- In3GaAlN5 in R3m: vdW-DF3-opt2 unit cell volume (hexagonal axes, 30 atoms) 414.3 Å³, volume per atom 13.81 Å³
- Al4Ru5W in P4/mmm: PBEsol unit cell volume (Z = 1) 134.7 Å³